DFT results

crystal; symmetry; functional; surface energy per unit area [J m-2]
ZrY3N4(201) surface; Cmmm, orthorhombic; r²SCAN+rVV10; 1.4